Calculated properties

| Crystal | Space group | Method | Unit cell volume [Å³] | Number of atoms in the cell | Volume per atom [Å³] |
|---|---|---|---|---|---|
| CaPbTi2O6 | No. 123 | DFT-PBE | 120.9 | 10 | 12.09 |